* triclinic MnO₅SiZn (space group P1̄): r2SCAN+U electron effective mass for density of states calculations 7.9 m_0, effective density of states in the conduction band at 300 K 5.6e+20 cm^-3, energy of the next same-spin conduction band above the lowest conduction band 0.04 eV, mh* 4.3 m_0, density of states effective mass of holes 3.4 m_0, valence band effective density of states Nv at 300 K 1.5e+20 cm^-3